crystal  space group  theory  highest vibration at Γ, without the longitudinal shift, in HSE06 [cm⁻¹]  strength of the strongest infrared line in HSE06 [km/mol per formula unit]  strength per volume of all the infrared lines in HSE06 [km/mol per Å³]  share of the strongest infrared line in the strength of all, in HSE06 [%]  frequency of the strongest infrared line in HSE06 [cm⁻¹]
SrIr2O6  P-31m  DFT-HSE06  700  4708  53.51  70  544